Calculated properties

Crystal & Symmetry & Method & ΔE$_{f}$ [eV atom⁻¹] \\
\hline
Ba8Sr23IrO32 & Pmmm & PBE0 & -2.58 \\
HfRh2Cu & Fm-3m & r²SCAN & -0.64 \\